Rb3Zn2MnF9 (P-3m1) | r2SCAN+U | average QTAIM atomic volume of Rb 22.0 Å^3 | average QTAIM atomic volume of Zn 8.6 Å^3 | average QTAIM atomic volume of Mn 9.7 Å^3 | average QTAIM atomic volume of F 13.5 Å^3
TaB (Cmcm), Nb substituting for Ta, 1 in 14 | r2SCAN+D3(BJ) | substitution energy E_sub 0.0 eV
Pd(BF4)F (P4/n) | r²SCAN | elastic tensor component C16 -7.2 GPa
Au4In3 (I4/mmm) | r²SCAN | real permittivity ε′ at 633 nm -19 | imaginary permittivity ε″ at 633 nm 22
cubic SrO(100)/cubic MnS(100) heterostructure | r2SCAN+rVV10 with HSE06 band edges | valence band offset of the film with respect to the substrate -2.46 eV | conduction band offset of the film with respect to the substrate -0.503 eV
MgIn4 (I4/m) | r²SCAN | hyperbolic window width 0.00 eV | absorptive part ε2 of the interband dielectric function averaged from 800 to 2500 nm 83
InGaZnO4 (P2/m), N on O's site next to a vacancy of O, an ordered alloy | r²SCAN (remark: the host may rearrange around N_O–v_O(+4); N_O–v_O(+4) may not be converged) | transition level (+4/+2) above Ev -0.33 eV
MoPAs (Cmc21) | MACE-MPA-0 (machine-learned potential) | heat of formation -0.4 eV atom⁻¹
Fe3(O2)4(PO4)2 (P-1) | r2SCAN+U+rVV10 | total magnetic moment per atom 0.0 μB/atom
CsLi4AlAs2S (Ibam) | r2SCAN+rVV10 | volume per atom 20 Å3/atom
C14H11N5 (P-1) | r2SCAN+rVV10 | Pugh ratio (K/G) 2.51 | longitudinal speed of sound 3.81 km/s | S-wave velocity VS 1.94 km/s | average sound speed v_avg 2.17 km/s | ΘD 307 K | minimum lattice thermal conductivity κ_min 0.96 W m-1 K-1
Fe3GaSi2 (P6/mmm) | PBEsol+DMFT at 600 K with a fixed double counting, paramagnetic | PM-state E_gap (DMFT) 0.0 eV | DMFT mass enhancement 2.78 | DMFT Sommerfeld coefficient per mole of formula units 100.5 mJ/(mol K²) | maximum DMFT instantaneous local moment √⟨m_z²⟩ 1.93 μB | largest screened local moment along one axis from paramagnetic DMFT 1.07 μB
eta-AuSn4 (Ccce), (001) surface, ending in 2 Sn over Au | r²SCAN | vacuum work function 4.3 eV
Ba2GeF8 (C2/m) | r²SCAN | density of states effective mass for electrons 0.64 m_e | NC (300 K) 1.3e+19 per cm³ | energy offset of the second conduction band from the first 1.49 eV | effective mass of holes 7.1 m_e | mh* (DOS) 17 m_e | valence band effective density of states Nv at room temperature 1.7e+21 per cm³
TmOsB2 (Pnma) | r²SCAN | G 142 GPa | Young modulus 351 GPa | Poisson's coefficient ν 0.24 | crystal density 13.1 g/cm³ | bulk modulus B 226 GPa | universal anisotropy 0.26
Al2(SeO4)3 (R-3) | r²SCAN | elastic tensor component C15 2.7 GPa
baddeleyite-type HfO2, nearest-neighbor Al_Hf–Ti_Hf pair | PBE0 (remark: the host may rearrange around Al_Hf–Ti_Hf(+1)) | donor level (+1/0) above Ev 0.94 eV
BaGaSnH (P3m1), V_H | r2SCAN with HSE06 band edges | number of unpaired spins in charge state +1 0.00 | number of unpaired spins in charge state 0 1 | number of unpaired spins in charge state -1 0.00
ZnAlAsS (R3m), self-trapped hole | r²SCAN (remark: no self-trapped carrier was found) | polaron binding energy 0.00 eV
PdNb2S4Se2 (C2/m), +1% uniaxial strain along [010] | HSE12s | electronic density of states near the Fermi level (within about 0.2 eV) 0.129 states/eV per atom
L12 Pt3Sn | r²SCAN | DOS at the Fermi level 0.30 per eV per atom
SrFe(CO3)2 (P-1) | r2SCAN+U | volume per atom 12 Å3/atom
Sr2YMoO6 (C2/m) | r2SCAN+U | elastic tensor component C46 -7.6 GPa
CuS (P63mc), biaxially strained by +2.4% in the (0001) plane, cell otherwise fixed | r²SCAN | electronic density of states near the Fermi level (within about 0.4 eV) 0.828 states/eV per atom | strain energy Es 11.91 meV per atom | average in-plane normal stress (+ tensile, − compressive) 4.324 GPa
In2GaAlSb4 (Pm) | PBEsol | lowest optical-branch frequency at the BZ center (negative for an imaginary mode) 28.96 1/cm
Ta2O5(111)/In(101) interface | r2SCAN+rVV10 (remark: this method failed a lab check: a work of adhesion's change between two substrates) | reversible work per unit area to separate the interface into two free surfaces 0.440 J/m^2 | adhesion energy Wad (capped at twice the metal's surface energy) 0.438 J/m^2 | θc 98.8 degrees
rhombohedral Bi2Te3, XPS Bi 4f signal, reference: bismuth, in space group 166 | r²SCAN | binding energy relative to the valence band maximum 157.51 eV | core-level shift (CLS) 0.51 eV | core-level shift excluding final-state screening 0.40 eV | core-hole screening contribution to the binding energy shift 0.11 eV
ZrWMoO7 (P1) | r2SCAN+rVV10 | crystal density 6.77 g/cm³ | energy above the lowest-energy combination of other phases 35 meV per atom | E_coh per atom 6.72 eV atom⁻¹ | density of states at the Fermi energy 0.05 per eV per atom
CH3EuO7S (P41) | r2SCAN+rVV10 | elastic tensor component C11 118 GPa | elastic tensor component C12 34.3 GPa | elastic tensor component C13 41.2 GPa | elastic tensor component C33 89.6 GPa | elastic tensor component C44 34.2 GPa | elastic tensor component C66 19.4 GPa
Th4CSe3 (Cmmm) | HSE06 | computed energy gap 0.0 eV
RbCuMnTe2 (I-4m2), uniaxial strain ∥ [001]: +1.2% | PBEsol | computed energy gap 0.0 eV
Cs3H2F (Immm), (001) in-plane biaxial strain of -0.75% | r²SCAN | lowest optical-branch frequency at the BZ center (negative for an imaginary mode) 38.77 1/cm | ⟨ε∞⟩ 2.698 | orientationally averaged refractive index in the long-wavelength limit 1.642